- Mg2BaSi2 in I4/mmm: r2SCAN with spin–orbit coupling (remark: The undoped crystal's own electrons and holes change the coefficient by 10 μV/K or more up to 10²¹ per cm³ at 300 K, up to 10²¹ at 600 K and up to 10²¹ at 900 K, and the second set's often at heavier doping and lower temperature too. Those values, of which some even have their sign reversed, hang on the overlap, and on giving electrons and holes the same relaxation time. r2SCAN can close a real gap. HSE06 gives these bands no gap) a-axis electrical conductivity per relaxation time σ/τ of the undoped material at 300 K 89 ×10¹⁸ per Ω m s, a-axis electrical conductivity per relaxation time σ/τ of the undoped material at 600 K 92 ×10¹⁸ per Ω m s, a-axis electrical conductivity per relaxation time σ/τ of the undoped material at 900 K 97 ×10¹⁸ per Ω m s, ratio of c-axis electrical conductivity to relaxation time at 300 K without doping 56 ×10¹⁸ per Ω m s, ratio of c-axis electrical conductivity to relaxation time at 600 K without doping 63 ×10¹⁸ per Ω m s, ratio of c-axis electrical conductivity to relaxation time at 900 K without doping 78 ×10¹⁸ per Ω m s
- MgGa2SnN4 in I-42m: r2SCAN with spin–orbit coupling a-axis electrical conductivity per relaxation time σ/τ of the undoped material at 900 K 0.00035 ×10¹⁸ per Ω m s, ratio of c-axis electrical conductivity to relaxation time at 900 K without doping 0.00035 ×10¹⁸ per Ω m s